Ra₂LaBiO₆ in #12; PBEsol; unit cell volume (Z = 2) 345.3 Å³; volume per atom 17.27 Å³